formula & space group & method & remark & second-harmonic coefficient (d33) [pm/V] & second-harmonic coefficient (d31) [pm/V] & second-harmonic coefficient (d22) [pm/V] \\
\hline
19H-silicon carbide & #156 & r2SCAN & signs depend on the cell's orientation & 9.62 & -5.76 & 1.28 \\